First-principles data

At the r²SCAN level, palladium platinum boride (Pd3PtB2) (Pm) shows a bulk elastic modulus of 195 GPa.
At the r2SCAN+U level, BaLa3Cr3TiO12 (Pmmm) shows a splitting between the top valence band and the next same-spin band of 0.00 eV.
At the r2SCAN+U level, iron aluminum oxide (FeAlO4) (I4_1md) shows a Fermi-level density of states of 0.15 per eV per atom.
According to r2SCAN with HSE06 band edges, Fe_Zr in ferroelectric orthorhombic zirconia has a zero-phonon line (ZPL) for hole capture at q = -2 of 3.58 eV, an E_rel (h⁺ capture at q = -2) of 0.87 eV, a ⟨ħω⟩ (h⁺ capture, initial q = -2) of 66 meV, a Huang–Rhys factor S (lower bound, hole capture, q = -2) of 13.3, a classical nonradiative hole-trapping barrier (defect charge -2 before capture) of 2.09 eV and a luminescence band maximum for radiative capture of a hole by the defect with charge -2 of 2.70 eV.
At the r2SCAN+rVV10 level, FrAs4O6Cl (P6/mmm) (at 300 K) shows an a-axis κph within one 100 nm crystallite of 4.0 W/(m·K), a lattice thermal conductivity along the b axis within a single 100 nm grain of 4.0 W/(m·K) and a c-axis lattice thermal conductivity of a single 100 nm grain of 0.36 W/(m·K).
According to r²SCAN, ScPt12Sn3 (P4/mmm) has an average net Bader charge per Sc atom of 1.73 e, an average net Bader charge per Pt atom of -0.45 e and an average net Bader charge per Sn atom of 1.24 e.
At the r²SCAN level, barium nickel silicide (BaNiSi2) (Pmmn) shows a Bader volume averaged over Ba sites of 27.9 Å^3, a Bader volume averaged over Ni sites of 16.5 Å^3 and a Bader volume averaged over Si sites of 19.2 Å^3.
At the r²SCAN level, Ca2Cu4AlGe3 (P-4m2) shows a volume-normalized absorption cross section of a small nanosphere in water (400–700 nm) of 25 μm²/μm³ and a volume-normalized absorption cross section of a small nanosphere in water (700–1350 nm) of 6.2 μm²/μm³.
According to r²SCAN, the (20-21) surface plane of La-Cu-Ga compound La2CuGa3 (P6/mmm) has a surface energy per unit area of 1.0 J/m^2.
At the HSE level, cesium zinc phosphide (Cs4ZnP2) (R-3m) shows an E_form of -0.4 eV per atom.
At the r2SCAN+rVV10 and r2SCAN level, potassium silver antimonide (K2AgSb) (Cmcm) shows a frequency of the strongest IR mode of 81 cm⁻¹, an intensity of the strongest IR band of 80.6 km/mol, a total infrared absorption intensity of 330 km/mol and a highest polar LO phonon frequency of 203 cm⁻¹.
At the r²SCAN level, BaSrInSn (Amm2) shows a G-modulus of 19.9 GPa, a Young's modulus E of 48.7 GPa, a transverse contraction ratio of 0.23, a ρ of 4.96 g/cm³, an inverse volume compressibility of 29.5 GPa and a Ranganathan–Ostoja-Starzewski anisotropy index of 0.21.
According to r²SCAN, MgIrZn (Imma) has a Bader volume averaged over Mg sites of 6.0 Å^3, a Bader volume averaged over Ir sites of 27.0 Å^3 and a Bader volume averaged over Zn sites of 14.0 Å^3.
According to r2SCAN+rVV10, barium lanthanum yttrium selenide (Ba3La3YSe8) (R-3m) has an average net Bader charge per Ba atom of 1.35 e, an average net Bader charge per La atom of 1.74 e, an average net Bader charge per Y atom of 1.94 e and an average net Bader charge per Se atom of -1.40 e.
According to r²SCAN, platinum copper arsenide (Pt6Cu5As) (Immm) has a cell volume per atom of 14 Å³/atom.
At the r²SCAN level, TaW2Si6 (C222) shows a Ta 5d contribution to N(EF) in states per eV per Ta atom of 0.44, a W 5d contribution to N(EF) in states per eV per W atom of 0.50 and a Si 3p contribution to N(EF) in states per eV per Si atom of 0.044.